Task: estimate the r2SCAN+rVV10 result for KTlGe2Cl6 (C2/c).
Answer: EFG Vzz (K) -1.59 ×10²¹ V/m², asymmetry parameter of the electric field gradient at K 0.95, magnitude of CQ(K) 2.32 MHz, highest ν_NQR(K) 1.33 MHz, EFG Vzz (Tl) 3.84 ×10²¹ V/m² and asymmetry parameter of the electric field gradient at Tl 0.10

Q: What does r2SCAN meta-GGA give for La2In (10-10) (P-6m2) (2 La termination above LaIn and, on the other side, LaIn termination above LaIn)?
A: The averaged surface energy E_surf is 0.91 J m-2 and the mean surface stress (fxx + fyy)/2 (tension positive) is 0.6 N/m.

Q: What does PET-OMat-S+D3(BJ) (machine-learned potential) give for TiSeHI (R3m) (remark: without LO-TO splitting)?
A: The maximum zone-center phonon frequency (no LO-TO splitting) is 935 cm⁻¹.

Task: estimate the r2SCAN+rVV10 and r2SCAN result for Mg2TeS (P3m1).
Answer: strongest IR peak position 280 cm⁻¹, intensity of the strongest IR band 767 km/mol, summed IR intensity ΣI_IR 1362 km/mol and highest infrared-active longitudinal optical mode frequency 393 cm⁻¹

Task: estimate the HSE06 hybrid DFT result for Ca on Ga's site in wurtzite GaN (P63mc).
Answer: spin magnetic moment in the +1 charge state 2 μB, spin magnetic moment in the 0 charge state 1 μB and spin magnetic moment in the -1 charge state 0 μB

Task: estimate the DFT (PBEsol) result for Pt2SO (Fmmm).
Answer: bulk modulus B 163 GPa

Q: What does r2SCAN meta-GGA give for Ti4TaNb (P-1)?
A: The worst-axis resistivity scaling figure of merit ρ0 × λ is 15.3 ×10⁻¹⁶ Ω m².

Q: What does HSE06 hybrid DFT give for Y8GeTe3Se3 (R-3m)?
A: The calculated energy gap is 0.00 eV.

Q: What does r2SCAN with HSE06 band edges give for O vacancy in CaGa2O4 (P21/c) (site 4e at 0.03 0.53 0.82, in the growth that favours it most) (remark: further charges may be stable)?
A: The formation energy (EF = Eg/2) is 0.21 eV.

Task: estimate the r2SCAN meta-GGA result for Zn3TeSe2 (Cc).
Answer: clamped-ion permittivity ε∞ computed with the r2SCAN functional 6.95

Task: estimate the r2SCAN meta-GGA result for YSc5Ru4 (P4/mmm).
Answer: bare conduction-electron plasma energy Ep 4.55 eV, lowest of the three principal unscreened plasma energies 4.20 eV, energy of the lowest-lying plasmon 11.51 eV, solar-weighted absorptance of an optically thick sample 43 %, T_lum (film thickness 10 nm) 32 % and width of the hyperbolic frequency range 0.00 eV

Q: What does r2SCAN meta-GGA give for Hf6Ni2N (C2/m)?
A: The average Bader charge of Hf is 1.01 e, the average Bader charge of Ni is -2.04 e and the average Bader charge of N is -1.99 e.

Task: estimate the r2SCAN+rVV10 result for a neutral vacancy on the Hg sublattice in Hg4BeSe5 (I-4).
Answer: M_tot(with vacancy) − M_tot(pristine) 0.00 μB

Q: What does Boltzmann equation in r2SCAN give for SrTeO3 (C2/c) (temperature: 300)?
A: The average κL at 300 K (BTE, r2SCAN) is 1.11 W/m-K, the lattice contribution to the thermal conductivity along the least conducting axis at 300 K, calculated by solving the BTE with the r²SCAN functional is 0.86 W/m-K, the ratio of κL in the most conductive direction to that in the least conductive at 300 K (Boltzmann transport, r²SCAN) is 1.73, the r2SCAN average phonon linewidth-to-frequency ratio at 300 K is 4.0 % and the r2SCAN coherence fraction κC/(κP + κC) at 300 K is 27 %.

Task: estimate the HSE06 + spin-orbit coupling result for mobile holes (h⁺) in theta-Al2O3.
Answer: Seebeck coefficient at 900 K and a carrier concentration of 1e+18 cm⁻³ 787 uV/K, Seebeck coefficient at 900 K and a carrier concentration of 1e+19 cm⁻³ 588 uV/K, Seebeck coefficient at 900 K and a carrier concentration of 1e+20 cm⁻³ 390 uV/K and Seebeck coefficient at 900 K and a carrier concentration of 1e+21 cm⁻³ 196 uV/K

Q: What does r2SCAN+rVV10 give for CsYSnI6 (P312)?
A: The electron effective mass in the ab plane is 2.2 m0 and the electron effective mass along c is 24 m0.

Q: What does r2SCAN shifted to the HSE06 gap give for Sr3Sn2O7 (I4/mmm)?
A: The n∞ is 1.87, the high-frequency dielectric constant ε∞ is 3.50, the n at 589 nm is 1.90, the birefringence Δn at long wavelengths is 0.016, the birefringence at 589 nm is 0.017 and the reciprocal dispersive power is 39.

Q: What does r2SCAN meta-GGA give for Li3Nb3Mo4B20 (Imm2)?
A: The E_f is -0.57 eV atom⁻¹.

Task: estimate the r2SCAN with HSE06 band edges result for Li vacancy in Li2PdO2 (Immm) (in the growth that favours it most) (remark: further charges may be stable).
Answer: energy of formation for net charge 0 with the electron chemical potential at the VBM 1.35 eV and energy of formation for net charge -1 with the electron chemical potential at the VBM 2.17 eV

Q: What does r2SCAN meta-GGA give for LaPd2Sb2 (I4/mmm)?
A: The worst-axis resistivity scaling figure of merit ρ0 × λ is 23.7 ×10⁻¹⁶ Ω m².

Q: What does r2SCAN with HSE06 band edges give for a S-for-O substitution in Bi2(SeO3)3 (P2_1/c) (4e (0.06, 0.05, 0.43), under optimal growth conditions for forming this defect) (remark: further charges may be stable)?
A: The energy of formation for net charge +4 with the electron chemical potential at the VBM is -2.65 eV, the energy of formation for net charge +3 with the electron chemical potential at the VBM is -0.85 eV, the energy of formation for net charge +2 with the electron chemical potential at the VBM is 0.67 eV, the energy of formation for net charge +1 with the electron chemical potential at the VBM is 2.35 eV and the energy of formation for net charge 0 with the electron chemical potential at the VBM is 3.23 eV.

Task: estimate the r2SCAN meta-GGA result for CuAgZnAl (P4mm).
Answer: calculated energy gap 0.00 eV

Q: What does r2SCAN+rVV10 give for delafossite CuFeO2 (R-3m)?
A: The calculated energy gap is 0.26 eV.
Experiment gives it a band gap of 1.5 eV (p-type).

Q: What does r2SCAN meta-GGA give for MgCdZn2Te4 (I-42m)?
A: The constant-volume temperature coefficient of the bandgap at 300 K is -0.41 meV/K, the fixed-lattice el-ph contribution to ΔEg(ZPR) is -49 meV and the fixed-lattice el-ph ΔEg(300 K) including ZPR is -147 meV.

Task: estimate the r2SCAN+rVV10 result for Cs3Sb2I9 (P-3m1).
Answer: modulus of rigidity 7 GPa and modulus of elasticity in tension 19 GPa

Q: What does r2SCAN+rVV10 with HSE06 band edges give for Hf(0001) on InTaO4(010) (wolframite structure)?
A: The n-type Schottky barrier is 1.18 eV.

Q: What does r2SCAN meta-GGA give for BaBiGaO4 (P2_1/m)?
A: The C11 is 41.9 GPa, the C12 is 25.5 GPa, the C13 is 32.1 GPa, the C22 is 109 GPa, the C23 is 31.5 GPa and the C33 is 79.3 GPa.

Task: estimate the PET-MAD-S 1.6 (machine-learned potential) result for CdZn3Se2Te2 (Pm) (-1.2% biaxial strain in the (010) plane).
Answer: lowest ω_opt(Γ) (< 0 if imaginary) 40.34 cm⁻¹

Q: What does r2SCAN + spin-orbit coupling give for mobile holes (h⁺) in enargite-type Cu3PSe4 (remark: The undoped crystal's own electrons and holes change the coefficient by 10 μV/K or more up to 10¹⁹ per cm³ at 600 K and up to 10²⁰ at 900 K, and the second set's often at heavier doping and lower temperature too. Those values, of which some even have their sign reversed, hang on the gap, and on giving electrons and holes the same relaxation time. r2SCAN usually makes a gap too narrow. HSE06 gives these bands a gap of 1.02 eV)?
A: The Seebeck coefficient at 900 K and a carrier concentration of 1e+18 cm⁻³ is -92 uV/K, the Seebeck coefficient at 900 K and a carrier concentration of 1e+19 cm⁻³ is 45 uV/K, the Seebeck coefficient at 900 K and a carrier concentration of 1e+20 cm⁻³ is 276 uV/K and the Seebeck coefficient at 900 K and a carrier concentration of 1e+21 cm⁻³ is 142 uV/K.

Q: What does HSE06 + spin-orbit coupling give for holes in Sr2Ag2ZrS5 (C2/m)?
A: The Seebeck coefficient at 900 K and a carrier concentration of 1e+18 cm⁻³ is 601 uV/K, the Seebeck coefficient at 900 K and a carrier concentration of 1e+19 cm⁻³ is 415 uV/K, the Seebeck coefficient at 900 K and a carrier concentration of 1e+20 cm⁻³ is 228 uV/K and the Seebeck coefficient at 900 K and a carrier concentration of 1e+21 cm⁻³ is 100 uV/K.

Task: estimate the r2SCAN meta-GGA result for NaAcOsO6 (P312).
Answer: energy offset between the first and second valence bands 0.05 eV

Task: estimate the PET-MAD-S 1.6+D3(BJ) (machine-learned potential) result for K2Na2PoTe (P4/nmm).
Answer: E_f -1.17 eV atom⁻¹